Computed values

When rutile manganese dioxide is calculated with PBEsol (remark: not the ground state), the cell volume V is 55.08 Å³ and the number of atoms in the cell is 6.

When Eu3CaSb3Te (space group Pm-3m) is calculated with r²SCAN, the unit cell volume (Z = 1) is 270.0 Å³ and the volume per atom is 33.75 Å³.

We ran HSE06+D3(BJ) on C7H5Br2NO2 (space group P-1) and found that its unit-cell volume is 416.7 Å³ and its number of formula units Z is 2.

When Cd3Be2Se5 (space group Imm2) is calculated with r²SCAN, the unit cell volume is 472.0 Å³ and the number of formula units Z is 2.

When RhCa (space group Cmcm) is calculated with r²SCAN, the cell volume V is 191.9 Å³ and the number of atoms in the cell is 8.

We ran PBEsol on Zn6NPBi2 (space group Fm-3m) and found that its cell volume is 715.2 Å³, its number of formula units Z is 4 and its volume per atom is 17.88 Å³.

We ran HSE06 on Zn2SiO4 (space group R-3) and found that its cell volume (hexagonal axes, Z = 18) is 1583 Å³.

When SnPtRhSc (space group I-4m2) is calculated with PET-MAD-S 1.6 (machine-learned potential), the conventional cell volume (8 atoms) is 135.6 Å³ and the volume per atom is 16.95 Å³.